With DFT-r2SCAN, we obtain for TiTa2W8 in C2/m a N(E$_{F}$) with SOC of 0.49 per eV per atom and a cohesive energy including spin-orbit coupling of 7.38 eV/atom.
With r2SCAN+U, we obtain for ScGeMoO6 in P42nm a distance to the convex hull of 51 meV/atom and a density of 5.31 g/cm3.
Calculations on a (10$\bar{1}$0) slab of Sc$_{2}$ZrN$_{3}$ in P$\bar{3}$m1 (11.0 Å film) with DFT-HSE06 (remark: doubtful: it includes the strain energy of another functional's geometry) yield an E$_{surf}$ of 2.78 J m⁻².
Calculations on ScTi₂AuN in P4/mmm with DFT-r2SCAN yield an Im ε$_{inter}$ at ħω = 0.5 eV of 37, an Im ε$_{inter}$ at ħω = 0.75 eV of 27, an Im ε$_{inter}$ at ħω = 1 eV of 28, an Im ε$_{inter}$ at ħω = 1.25 eV of 28, an Im ε$_{inter}$ at ħω = 1.5 eV of 27 and an Im ε$_{inter}$ at ħω = 2 eV of 19.
Calculations on IrZn$_{2}$Al in I4/mmm with DFT-r2SCAN yield a N(E$_{F}$) with SOC of 0.23 per eV per atom and a cohesive energy including spin-orbit coupling of 3.67 eV/atom.
Calculations on Mg$_{5}$Zn$_{4}$Al$_{4}$ in I4/m with DFT-r2SCAN yield a (ρλ)_max (worst transport axis) of 12.7 ×10⁻¹⁶ Ω m².
Calculations on ScTaVO6 in P42nm with r2SCAN+U yield a valence band edge splitting ΔE$_{v}$ between spin channels of 0.65 eV and an opposite-spin conduction band edge above the CBM of 0.69 eV.
With r2SCAN with spin–orbit coupling, we obtain for Nb$_{2}$CrFe in Fm$\bar{3}$m an orbital moment of Cr for c-axis magnetisation of -0.004 μB and an orbital moment μ$_{L}$ of Cr for spins parallel to the a axis of -0.006 μB.
With r2SCAN+rVV10, we obtain for La$_{2}$MgS$_{4}$ in Pnma (at 300 K) a lattice contribution to the thermal conductivity parallel to a of 1.7 W m⁻¹ K⁻¹, a κ$_{L}$ along b of 3.2 W m⁻¹ K⁻¹ and a κ$_{lat}$ (c axis) of 2.6 W m⁻¹ K⁻¹.
Calculations on the Si/Si$_{0.65625}$Ge$_{0.34375}$ heterojunction on a (001) Si substrate with HSE06 with spin–orbit coupling yield an E$_{c}$(Si$_{0.65625}$Ge$_{0.34375}$) - E$_{c}$(Si) of 0.112 eV, an E$_{v}$(Si) - E$_{v}$(Si$_{0.65625}$Ge$_{0.34375}$) of -0.359 eV, a theoretical E$_{g}$(Si) of 1.123 eV and a theoretical E$_{g}$(Si$_{0.65625}$Ge$_{0.34375}$) of 0.875 eV.
Calculations on Cs$_{2}$Rb$_{2}$CaIn$_{2}$As$_{4}$ in Pccm with r2SCAN+rVV10 yield a signed distance to the hull of all other phases (positive above) of 28 meV/atom.
With DFT-r2SCAN, we obtain for Sc4NiIrCu2 in R-3m a theoretical band gap with SOC of 0.00 eV.
With DFT-r2SCAN, we obtain for TiNbCAs in P$\bar{6}$m2 a ΔE$_{f}$ of -0.95 eV/atom.
With r2SCAN+rVV10, we obtain for La$_{4}$RuN in C2/m an avg. Bader charge (La) of 0.90 e, an avg. Bader charge (Ru) of -1.83 e and an avg. Bader charge (N) of -1.79 e.
With PET-OMat-S (machine-learned potential), we obtain for ordered ScAs$_{0.5}$Sb$_{0.5}$ in R$\bar{3}$m a ΔE$_{f}$ of -1.14 eV/atom.
Calculations on a random alloy of CuGaTe0.5Se1.5 in I-42d with r2SCAN+rVV10 yield an average volume per atom of 22.8 A^3/atom.
Calculations on KYFeCl6 in C2 with r2SCAN+U+rVV10 yield a distance to the convex hull of 27 meV/atom and a density of 2.58 g/cm3.
Calculations on PdP$_{2}$O$_{7}$ in P2$_{1}$/c with DFT-r2SCAN yield a vibrational free energy at 50 K of 97 meV/atom, a vibrational free energy at 100 K of 96 meV/atom, a vibrational free energy at 200 K of 90 meV/atom, a vibrational free energy at 298 K of 78 meV/atom, a vibrational free energy at 600 K of 12 meV/atom and a vibrational free energy at 1000 K of -127 meV/atom.
Calculations on GdCo in I41/amd with DFT-r2SCAN yield a largest atom-resolved magnetic moment of 7.17 μB, a magnetic polarization J of 0.00 T, a Fermi-level spin polarization magnitude of 0.00 % and a min(E$_{non}$-FM) − E$_{FM}$ of -112 meV per magnetic atom.
Calculations on InGaY4Sb6 in Cm with HISS yield an average volume per atom of 34.8 A^3/atom.
With DFT-PBEsol, we obtain for Sc replacing Sn in Sn$_{2}$TiO$_{4}$ in P4$_{2}$/mbc (1 in 8) a lattice constant c of 5.922 Å, an average distance from the impurity site to the 3 nearest atoms of 1.958 Å and a relative change in mean atomic volume of -2.976 %.
With r2SCAN+U, we obtain for Cs$_{3}$VF$_{6}$ in P2$_{1}$/c an average volume per atom of 21.2 A^3/atom.
With DFT-r2SCAN, we obtain for AgCrZrS$_{4}$ in Imma a number of 4d electrons per silver atom in filled states of 9.8, a centre of gravity of the occupied Ag 4d states with respect to the top of the valence band of -3.34 eV, a number of 3d electrons per chromium atom in filled states of 4.7, a centre of gravity of the occupied Cr 3d states with respect to the top of the valence band of -2.29 eV, a number of 4d electrons per zirconium atom in filled states of 2.5 and a number of 3p electrons per sulfur atom in filled states of 4.7.
Calculations on Nb$_{4}$Ge$_{4}$Sb$_{3}$Te in P4mm with DFT-r2SCAN yield a Wulff-averaged surface energy of 0.68 J m⁻², a Wulff area fraction of the main facet family of 60 %, a Wulff shape flatness of 3.3, an equilibrium crystal shape (ECS) elongation of 1, a Wulff shape sphericity Ψ of 0.73 and an energy of formation for a particle 5 nanometres in size of -0.216 eV/atom.
With DFT-r2SCAN, we obtain for ScMg$_{2}$CBi in P4/mmm (remark: metallic, and in good metals electrons carry most of the heat) a B/G of 1.23, a compressional wave velocity of 5.53 km/s, a transverse sound velocity of 3.46 km/s, an average sound velocity of 3.81 km/s, a θ$_{D}$ of 430 K and a minimum lattice thermal conductivity κ$_{min}$ of 1.0 W m⁻¹ K⁻¹.
Calculations on TiTa2Nb in P4/mmm with DFT-r2SCAN yield an Im ε$_{inter}$ at ħω = 3 eV of 17 and an Im ε$_{inter}$ at ħω = 5 eV of 17.
Calculations on a (210) slab of Mo$_{2}$GeB$_{2}$ in P4/mbm with DFT-r2SCAN yield an E$_{surf}$ of 1.48 J m⁻².
Calculations on Fr$_{2}$PoCl$_{6}$ in Fm$\bar{3}$m with DFT-HSE06 yield a theoretical minimum direct band gap of 4.30 eV, a theoretical band gap with SOC of 2.97 eV and a theoretical minimum vertical band gap in the presence of SOC of 3.29 eV.
Calculations on LiMnPuO$_{6}$ in P$\bar{3}$1c with r2SCAN+U yield a ΔE$_{f}$ of -2.05 eV/atom.
With DFT-r2SCAN, we obtain for Ba$_{3}$Au$_{3}$Zn$_{2}$ in Cmcm a bulk modulus K of 31 GPa.
With r2SCAN with HSE06 band edges, we obtain for O vacancy in Lu2O2(O2) in C2/m (site 4i at 0.4 0 0.55) a (-3/-4) transition level above the valence band of 3.67 eV and a (-3/-4) transition level below the conduction band of 2.26 eV.
Calculations on PbSn7O16 in P2 with r2SCAN+rVV10 yield a ΔE$_{f}$ of -1.82 eV/atom.